Within GGA-PBE, AlBN2 in P3m1 is found to have a unit-cell volume of 33.33 Å³, a number of formula units Z of 1 and a volume per atom of 8.333 Å³.